| Crystal | Space group | Functional | Result |
|---|---|---|---|
| AuKSe | Cmcm | r2SCAN+rVV10 | cell volume V (12 atoms) 342.6 Å³; volume per atom 28.55 Å³ |
| Cr₇Ge | Pm3̄ | DFT (PBEsol) | cell volume V 91.96 Å³; number of atoms in the cell 8; volume per atom 11.49 Å³ |
| Au₂CaPt | P4/mmm | DFT (r2SCAN) | cell volume V (Z = 1) 73.07 Å³; volume per atom 18.27 Å³ |
| Ni₂S₃Se | P3̄m1 | r2SCAN+D3(BJ) | cell volume V 192.5 Å³; number of formula units Z 2 |